Computed values

| formula | space group | method | result |
|---|---|---|---|
| CeMnSe<sub>3</sub> | P2<sub>1</sub>/m, No. 11 | r2SCAN | energy above hull 58 meV/atom; cohesive energy 4.43 eV/atom; states at Fermi level 0.34 per eV per atom; unenhanced Sommerfeld coefficient 3.95 mJ/(mol K²); density 6.00 g/cm³ |
| BaTi<sub>4</sub>S<sub>8</sub> | R-3m, No. 166 | r2SCAN | energy above hull 0.0 meV/atom; cohesive energy 5.16 eV/atom; states at Fermi level 0.46 per eV per atom; unenhanced Sommerfeld coefficient 14.2 mJ/(mol K²); density 3.10 g/cm³ |
| Ti<sub>2</sub>VRh<sub>9</sub> | P4/mmm, No. 123 | r2SCAN | energy above hull 0.0 meV/atom; cohesive energy 5.84 eV/atom; states at Fermi level 0.64 per eV per atom; unenhanced Sommerfeld coefficient 18.0 mJ/(mol K²); density 10.78 g/cm³ |
| TaMo | Cmmm, No. 65 | r2SCAN | energy above hull 94 meV/atom; cohesive energy 6.90 eV/atom; states at Fermi level 0.70 per eV per atom; unenhanced Sommerfeld coefficient 3.32 mJ/(mol K²); density 13.77 g/cm³; formation energy with spin-orbit coupling -0.109 eV/atom |
| HfPtGa<sub>6</sub> | R-3m, No. 166 | r2SCAN | energy above hull 101 meV/atom; cohesive energy 3.98 eV/atom; states at Fermi level 0.28 per eV per atom; unenhanced Sommerfeld coefficient 5.36 mJ/(mol K²); density 8.98 g/cm³; formation energy with spin-orbit coupling -0.340 eV/atom |
| Ti<sub>3</sub>Ni<sub>4</sub>P<sub>4</sub> | Immm, No. 71 | r2SCAN | energy above hull 45 meV/atom; cohesive energy 5.18 eV/atom; states at Fermi level 0.57 per eV per atom; unenhanced Sommerfeld coefficient 14.7 mJ/(mol K²); density 6.14 g/cm³ |
| Ca<sub>4</sub>RhAu<sub>2</sub> | R-3m, No. 166 | r2SCAN | energy above hull 40 meV/atom; cohesive energy 3.56 eV/atom; states at Fermi level 0.39 per eV per atom; unenhanced Sommerfeld coefficient 6.51 mJ/(mol K²); density 6.15 g/cm³; formation energy with spin-orbit coupling -0.618 eV/atom |
| Ba<sub>2</sub>Au<sub>2</sub>In | C2/c, No. 15 | r2SCAN | energy above hull 28 meV/atom; cohesive energy 3.39 eV/atom; states at Fermi level 0.62 per eV per atom; unenhanced Sommerfeld coefficient 7.30 mJ/(mol K²); density 8.49 g/cm³; formation energy with spin-orbit coupling -0.728 eV/atom |
| FeRh<sub>4</sub>ZnIn<sub>2</sub> | P4/mmm, No. 123 | r2SCAN | energy above hull 16 meV/atom; cohesive energy 4.53 eV/atom; states at Fermi level 0.18 per eV per atom; unenhanced Sommerfeld coefficient 3.36 mJ/(mol K²); density 10.62 g/cm³ |
| CaCu<sub>4</sub>Si<sub>3</sub> | P4/mmm, No. 123 | r2SCAN | energy above hull 60 meV/atom; cohesive energy 4.21 eV/atom; states at Fermi level 0.33 per eV per atom; unenhanced Sommerfeld coefficient 6.24 mJ/(mol K²); density 5.19 g/cm³ |
| AgSnTe3 | C2/m | r²SCAN+rVV10 | energy above hull 93 meV/atom; cohesive energy 2.90 eV/atom; states at Fermi level 0.16 per eV per atom; unenhanced Sommerfeld coefficient 1.85 mJ/(mol K²); density 6.39 g/cm³; formation energy with spin-orbit coupling -0.072 eV/atom |
| Sc<sub>2</sub>MgPd<sub>4</sub>In | P4/mmm, No. 123 | r2SCAN | energy above hull 4 meV/atom; cohesive energy 4.42 eV/atom; states at Fermi level 0.53 per eV per atom; unenhanced Sommerfeld coefficient 10.00 mJ/(mol K²); density 7.93 g/cm³ |
| Sc<sub>4</sub>RhCu<sub>2</sub>Ga | R-3m, No. 166 | r2SCAN | energy above hull 0.0 meV/atom; cohesive energy 4.61 eV/atom; states at Fermi level 0.59 per eV per atom; unenhanced Sommerfeld coefficient 11.20 mJ/(mol K²); density 5.75 g/cm³ |
| Ag<sub>5</sub>Sb | Cmmm, No. 65 | r2SCAN | energy above hull 37 meV/atom; cohesive energy 2.78 eV/atom; states at Fermi level 0.27 per eV per atom; unenhanced Sommerfeld coefficient 3.78 mJ/(mol K²); density 9.82 g/cm³; formation energy with spin-orbit coupling 0.039 eV/atom |
| Y<sub>4</sub>Mg<sub>3</sub>Pt | P4/mmm, No. 123 | r2SCAN | energy above hull 41 meV/atom; cohesive energy 3.82 eV/atom; states at Fermi level 0.69 per eV per atom; unenhanced Sommerfeld coefficient 12.96 mJ/(mol K²); density 5.03 g/cm³; formation energy with spin-orbit coupling -0.404 eV/atom |
| SrNi<sub>4</sub>Si<sub>6</sub> | I-42m, No. 121 | r2SCAN | energy above hull 173 meV/atom; cohesive energy 4.71 eV/atom; states at Fermi level 0.34 per eV per atom; unenhanced Sommerfeld coefficient 8.9 mJ/(mol K²); density 5.11 g/cm³ |